DFT results

Calculations on the F<sub>Se</sub> defect in rhombohedral Zn<sub>4</sub>SeS<sub>3</sub> in R3m (defect formation energy minimized over growth conditions) with r²SCAN with HSE06 band edges (remark: further charges may be stable) yield a formation energy with Fermi level in mid gap of 0.82 eV.